Computed values

| Crystal | Space group | Functional | Result |
|---|---|---|---|
| La2PdPt | P21/m | r2SCAN | imaginary part of the interband dielectric function at 0.5 eV 36; imaginary part of the interband dielectric function at 0.75 eV 23; imaginary part of the interband dielectric function at 1 eV 14; imaginary part of the interband dielectric function at 1.25 eV 11; imaginary part of the interband dielectric function at 1.5 eV 13; imaginary part of the interband dielectric function at 2 eV 14 |
| IrPdSb₄ | P2₁/c, monoclinic | r2SCAN | imaginary part of the interband dielectric function at 3 eV 16; imaginary part of the interband dielectric function at 5 eV 8.7 |
| LaRhAsF | P4/nmm, tetragonal | r2SCAN | imaginary part of the interband dielectric function at 3 eV 7.3; imaginary part of the interband dielectric function at 5 eV 4.7 |
| IrAuZn₂ | Cmmm, orthorhombic | r2SCAN | imaginary part of the interband dielectric function at 3 eV 13; imaginary part of the interband dielectric function at 5 eV 8.6 |
| Nb₃Ru₄Ge | R3̄m, rhombohedral | r2SCAN | imaginary part of the interband dielectric function at 0.5 eV 65; imaginary part of the interband dielectric function at 0.75 eV 54; imaginary part of the interband dielectric function at 1 eV 36; imaginary part of the interband dielectric function at 1.25 eV 33; imaginary part of the interband dielectric function at 1.5 eV 31; imaginary part of the interband dielectric function at 2 eV 36 |
| Ca₃Y₅ | P4/mmm, tetragonal | r2SCAN | imaginary part of the interband dielectric function at 0.5 eV 76; imaginary part of the interband dielectric function at 0.75 eV 39; imaginary part of the interband dielectric function at 1 eV 32; imaginary part of the interband dielectric function at 1.25 eV 26; imaginary part of the interband dielectric function at 1.5 eV 21; imaginary part of the interband dielectric function at 2 eV 12 |
| TaAu₅ | C2/m, monoclinic | r2SCAN | imaginary part of the interband dielectric function at 0.5 eV 73; imaginary part of the interband dielectric function at 0.75 eV 54; imaginary part of the interband dielectric function at 1 eV 43; imaginary part of the interband dielectric function at 1.25 eV 33; imaginary part of the interband dielectric function at 1.5 eV 26; imaginary part of the interband dielectric function at 2 eV 19 |
| SrCuSn₃ | I4mm, tetragonal | r2SCAN | imaginary part of the interband dielectric function at 0.5 eV 46; imaginary part of the interband dielectric function at 0.75 eV 40; imaginary part of the interband dielectric function at 1 eV 27; imaginary part of the interband dielectric function at 1.25 eV 20; imaginary part of the interband dielectric function at 1.5 eV 25; imaginary part of the interband dielectric function at 2 eV 24 |
| SrYNiO4 | I4mm | r²SCAN+U | imaginary part of the interband dielectric function at 0.5 eV 3.9; imaginary part of the interband dielectric function at 0.75 eV 4.2; imaginary part of the interband dielectric function at 1 eV 4.0; imaginary part of the interband dielectric function at 1.25 eV 5.2; imaginary part of the interband dielectric function at 1.5 eV 2.9; imaginary part of the interband dielectric function at 2 eV 1.9 |
| ScHfZr2As4 | P2/m | r2SCAN | imaginary part of the interband dielectric function at 3 eV 10; imaginary part of the interband dielectric function at 5 eV 11 |
| YHf2Ga9 | P4/mmm | r2SCAN | imaginary part of the interband dielectric function at 3 eV 17; imaginary part of the interband dielectric function at 5 eV 10 |
| Y₂Pd₃Ga₄ | Cmce, orthorhombic | r2SCAN | imaginary part of the interband dielectric function at 0.5 eV 93; imaginary part of the interband dielectric function at 0.75 eV 81; imaginary part of the interband dielectric function at 1 eV 49; imaginary part of the interband dielectric function at 1.25 eV 31; imaginary part of the interband dielectric function at 1.5 eV 22; imaginary part of the interband dielectric function at 2 eV 13 |